First-principles data

At the TM level, MgZr3C in Pm-3m, cubic shows an electronic density of states near the Fermi level (within about 0.2 eV) of 0.523 states/eV per atom. At the r²SCAN+rVV10 with HSE06 band edges level, the SiO2 (101) [P41212]/Ar (111) heterointerface shows a VBM of SiO2 relative to Ar of 0.30 eV and a CBM of SiO2 relative to Ar of -2.56 eV. According to r2SCAN, Ti4Mo2Fe7 in R-3m, rhombohedral has a bulk modulus K of 156 GPa. At the r2SCAN level, Np2H2SeS in P-3m1, trigonal shows an energy offset ΔE to the next same-spin valence band of 0.00 eV.